formula  space group  functional  result
BaLaIn2  P4/mmm, #123  DFT (r2SCAN)  unit cell volume (Z = 1) 139.0 Å³
PbSnSe2  P21/m, #11  rev-vdW-DF2  unit cell volume 221.9 Å³; number of atoms in the cell 8; volume per atom 27.74 Å³